## WNbC2 (space group Amm2), on the lattice of WMoC2
DFT-r2SCAN results
average nearest-neighbor distance: 2.166 Å
mean bond length between the Nb site and its 6 nearest neighbours: 2.219 Å

## LiRh2Ge (space group Fm-3m, No. 225), at the lattice parameters of LiCu2Ge
DFT-r2SCAN results
average nearest-neighbor distance: 2.526 Å
mean bond length between the Rh site and its 8 nearest neighbours: 2.526 Å

## ZrTi5AlAs2 (space group Amm2), on the lattice of Hf5ZrAlAs2
DFT-r2SCAN results
average nearest-neighbor distance: 2.737 Å
average distance from the Ti site to its first coordination shell: 3.052 Å

## WMoSSe3 (space group P21/m, No. 11), 2D form, 4 ML
HSE06+D3 results
average nearest-neighbor distance: 2.446 Å
distance between the outermost atomic planes: 22.82 Å
average layer-to-layer distance: 6.498 Å